Calculated properties

GGA-PBEsol predicts that NaFeHf2O6 in I-42m (remark: not the ground state) has a volume of the conventional unit cell (Z = 2) of 239.4 Å³ and a volume per atom of 11.97 Å³.